First-principles data

Compound  Space group  Method  Result
MoPtO5  P21/c  r²SCAN+rVV10  unit cell volume (56 atoms) 645.1 Å³
ilmenite SnCdO3  R-3  DFT (PBEsol)  cell volume (hexagonal axes, Z = 6) 389.3 Å³; volume per atom 12.98 Å³
B1 NaF  -  DFT (PBE)  cell volume 103.5 Å³; number of atoms in the cell 8
Li4GeCS6  Cm  DFT (PBE)  conventional cell volume 489.2 Å³; number of formula units Z 2
CsYZnTe2S  Cmcm  r2SCAN meta-GGA  unit cell volume (Z = 4) 786.2 Å³
Sr10MgCd  I4/mmm  HSE06 hybrid DFT  unit cell volume 1196 Å³; number of formula units Z 2
Al2MgSbAsSe4  P3m1  r2SCAN meta-GGA  volume of the unit cell 238.7 Å³; number of formula units Z 1
A15 Mo3Si  Pm-3n  DFT (PBE)  unit-cell volume (8 atoms) 118.2 Å³
Sn2BaIF5  Pmma  r²SCAN+rVV10  cell volume 358.2 Å³; number of formula units Z 2
Sn5GeSi3C  Cm  PET-MAD-S 1.6 (machine-learned potential)  cell volume V (Z = 2) 497.5 Å³
VS  P63/mmc  r²SCAN+rVV10  unit cell volume (4 atoms) 61.84 Å³
NiNbSi  Imma  MACE-MPA-0 (machine-learned potential)  unit cell volume (12 atoms) 159.0 Å³